Calculated properties

compound  symmetry  case  theory  remark  result
SrAgAu$_{2}$Al  I$\bar{4}$m2  -  r2SCAN  -  aluminum electric field gradient (V$_{zz}$) -1.11 ×10²¹ V/m²; EFG asymmetry (Al) 0.00; magnitude of the Al quadrupole coupling constant 3.92 MHz; highest zero-field quadrupole resonance frequency of the Al nuclei 1.18 MHz
Sr2YBiO6  R-3  -  r2SCAN  -  ⟨V$_{Bader}$⟩(Sr) 17.3 Å^3; ⟨V$_{Bader}$⟩(Y) 12.1 Å^3; ⟨V$_{Bader}$⟩(Bi) 12.1 Å^3; ⟨V$_{Bader}$⟩(O) 15.1 Å^3
H$_{6}$VO$_{3}$F$_{3}$  R3m  -  AM05  doubtful: it includes the strain energy of another functional's geometry  E$_{f}$ -1.58 eV atom⁻¹
Cr$_{2}$Pt$_{9}$Sb  P4/mmm  -  r2SCAN  -  antimony electric field gradient (V$_{zz}$) 3.62 ×10²¹ V/m²; EFG asymmetry (Sb) 0.00
HfCo$_{6}$Zn$_{5}$  Cmmm  (010)-oriented surface, 6.1 Å thick film  PBEsol+SOC  -  net spin moment 0.29 Bohr magnetons per atom
Y$_{4}$MgAg$_{5}$  P4/mmm  -  r2SCAN  metallic, and in good metals electrons carry most of the heat  Pugh's ratio B/G 2.51; longitudinal sound velocity v$_{L}$ 4.01 km/s; shear sound velocity 2.04 km/s; mean sound velocity v$_{m}$ 2.29 km/s; Debye temperature (Θ$_{D}$) 240 K; κ$_{min}$ 0.56 W/m·K
TbRuGe  Pnma  -  r2SCAN  -  E$_{f}$ -0.78 eV atom⁻¹
Pd$_{2}$PtPb  P4/mmm  -  HSE06  -  bandgap calculated with spin–orbit coupling (SOC) 0.00 eV
La$_{13}$Gd$_{3}$O$_{24}$  C2  at 600 kelvin  r2SCAN  -  wavenumber below which vibrational modes carry 50% of the heat current 45 1/cm; wavenumber below which vibrational modes carry 90% of the heat current 97 1/cm
Zr6Os7Al16  Fm-3m  -  r2SCAN  -  bare intraband plasma frequency ħω_p 2.09 eV; lowest plasmon energy ħω_pl 19.25 eV; −ε′/ε″ (633 nm) 0.06; absorptance averaged over the solar spectrum in the opaque limit 41 %; luminous transmittance of a 10 nm thick film 25 %; mean interband ε″ (800–2500 nm) 51
ErMnNi$_{4}$  F$\bar{4}$3m  -  r2SCAN  4f moments left out  net spin moment 0.92 Bohr magnetons per atom
lithium hexachloroiridate(IV)  Pnnm, No. 58  -  r2SCAN  -  hull distance 0.0 meV atom⁻¹; E$_{coh}$ per atom 3.28 eV atom⁻¹; ρ$_{calc}$ 3.63 g cm⁻³; SOC-corrected formation energy -1.287 eV atom⁻¹; cohesive energy per atom with spin-orbit coupling (SOC) 3.19 eV atom⁻¹